DFT results

Task: estimate the DFT (PBEsol) result for Zr9CoPd9Pb8Bi [Imm2, no. 44].
Answer: unit cell volume (56 atoms) 1186 Å³

Q: What does rMS-RPBEl give for AuPdAgIn [Pmmm]?
A: The unit cell volume is 69.13 Å³ and the number of formula units Z is 1.

Task: estimate the DFT (r2SCAN) result for TiMoP [P-62m, no. 189].
Answer: unit cell volume (9 atoms) 128.4 Å³ and volume per atom 14.27 Å³

Task: estimate the PET-OMAD-S (machine-learned potential) result for stannite copper cadmium germanium sulfide.
Answer: unit cell volume (16 atoms) 309.2 Å³